At the SevenNet-0 (machine-learned potential) level, Ca₂Sn₂SiGeO₁₀ [C2] shows a unit-cell volume of 417.3 Å³ and a number of atoms in the cell of 32. According to LDA, Pb₃S₂Te [I4/mmm] has a volume of the conventional unit cell (Z = 2) of 330.3 Å³. According to HISS, AgGaSSe [I212121] has a conventional cell volume of 368.1 Å³, a number of atoms in the cell of 16 and a volume per atom of 23.01 Å³. At the PET-OMat-S (machine-learned potential) level, Sn₃Ge₆Si [R3m] shows a cell volume (hexagonal axes) of 814.8 Å³ and a number of formula units Z of 3. At the r2SCAN+rVV10 level, AgAuCl₂ [C2/m] shows a cell volume of 183.7 Å³, a number of formula units Z of 2 and a volume per atom of 22.96 Å³. According to r2SCAN+U+rVV10, CuCoO₃ [P-1] has a unit cell volume (Z = 2) of 92.80 Å³. According to PBEsol, La₂Ag₃Al [Fmmm] has a volume of the conventional unit cell (48 atoms) of 1105 Å³ and a volume per atom of 23.01 Å³. At the PBE level, LaRh₆ZnGe₃ [P-6m2] shows a volume of the unit cell (11 atoms) of 177.2 Å³. At the vdW-DF-cx level, α-zirconium tungstate shows a unit cell volume (44 atoms) of 784.5 Å³. According to PBEsol, Au₄AgSn [Cmmm] has a conventional cell volume (Z = 2) of 215.8 Å³. At the r2SCAN level, Ba₂CaS₃ [P-3m1] shows a unit cell volume of 177.5 Å³, a number of formula units Z of 1 and a volume per atom of 29.59 Å³. According to HSE06, Ruddlesden-Popper Ba2ZrO4 [I4/mmm] has a volume of the unit cell of 235.3 Å³ and a number of formula units Z of 2. According to SevenNet-0 (machine-learned potential), cubic CoSe2 [Pa-3] has a volume of the conventional unit cell of 200.5 Å³ and a number of formula units Z of 4. According to r2SCAN, W₂FeCoSi₂ [Ama2] has a conventional cell volume (Z = 4) of 294.7 Å³ and a volume per atom of 12.28 Å³. According to r2SCAN+D3(BJ), AlSF [P3m1] has a unit cell volume of 56.78 Å³, a number of atoms in the cell of 3 and a volume per atom of 18.93 Å³. At the r2SCANh level, GaAl₃₁C₁₆Se₈S₈ [P1] shows a cell volume of 1009 Å³ and a number of formula units Z of 1. At the r2SCAN+rVV10 level, AgRhF₆ [P4₂/mcm] shows a cell volume V (16 atoms) of 206.7 Å³. According to r2SCAN+U, LiMg₅Ni₂O₈ [Immm] has a unit cell volume (Z = 2) of 289.9 Å³. At the r2SCAN+rVV10 level, Cs₃Cu₂NpCl₉ [C2/m] shows a unit-cell volume of 820.5 Å³ and a number of formula units Z of 2. At the SevenNet-l3i5 (machine-learned potential) level, Sn₄GeSiC₂ [Pm] shows a unit cell volume of 193.2 Å³ and a number of formula units Z of 1. According to HSE12s, ScAuGa [P-62m] has a volume of the conventional unit cell of 164.7 Å³ and a number of atoms in the cell of 9. According to SevenNet-l3i5 (machine-learned potential), HfZrGeSiO8 [I-4] has a unit cell volume of 248.7 Å³, a number of formula units Z of 2 and a volume per atom of 10.36 Å³. According to r2SCAN, Ba₃SnS₄O [R3m] has a conventional cell volume (hexagonal axes, Z = 3) of 825.6 Å³ and a volume per atom of 30.58 Å³. According to HSE06+D3, Ta3VS10 [Pm] has a cell volume of 393.0 Å³ and a number of formula units Z of 1. According to PBEsol, In3P2Sb [I-4m2] has a volume of the conventional unit cell (12 atoms) of 339.1 Å³. At the PET-OMAD-S (machine-learned potential) level, Mg₃ZnSe₄ [Cm] shows a unit-cell volume of 403.0 Å³, a number of formula units Z of 2 and a volume per atom of 25.19 Å³. At the PBEsol level, Ba2TiNbTe6 [P-3m1] shows a unit cell volume of 307.9 Å³ and a number of atoms in the cell of 10. At the r2SCAN level, clinohedrite (CaZnSiO₄·H₂O) shows a volume of the conventional unit cell (40 atoms) of 427.2 Å³. According to r2SCAN+rVV10, Li₂BeS₂ [Ibam] has a conventional cell volume of 291.4 Å³, a number of formula units Z of 4 and a volume per atom of 14.57 Å³. At the PBEsol level, Ni₂InBi [Immm] (remark: doubtful) shows a unit cell volume of 136.2 Å³ and a number of formula units Z of 2. According to MS0, TmIn₃ [Pm-3m] has a cell volume (4 atoms) of 95.14 Å³. At the HISS level, Sn2GeSi [C2] shows a volume of the conventional unit cell of 433.3 Å³, a number of atoms in the cell of 16 and a volume per atom of 27.08 Å³.